Computed values

According to r2SCAN, La2CuIn3 (space group Pmm2, no. 25) has a C11 of 63.4 GPa, a C12 of 42.1 GPa, a C13 of 41.4 GPa, a C22 of 127 GPa, a C23 of 39.9 GPa and a C33 of 127 GPa.